DFT results

Task: estimate the r2SCAN result for FeAu4 (space group I4/mmm).
Answer: shear modulus G 27.3 GPa, Young's modulus of elasticity 77.3 GPa, Poisson's ratio 0.42, ρ 16.9 g cm⁻³, incompressibility K 152 GPa and AU 0.49

Task: estimate the r2SCAN+rVV10 result for Cs6InSb3 (space group P21/m).
Answer: shear modulus G 8 GPa and Young's modulus of elasticity 20 GPa

Q: What does r2SCAN give for TiRh5In4 (space group P4/mmm)?
A: The shear modulus G is 51.9 GPa, the Young's modulus of elasticity is 142 GPa, the Poisson's ratio is 0.37, the ρ is 10.5 g cm⁻³, the incompressibility K is 175 GPa and the AU is 3.0.

Task: estimate the r2SCAN result for MnFe6 (space group P-6m2).
Answer: shear modulus G 62 GPa and Young's modulus of elasticity 164 GPa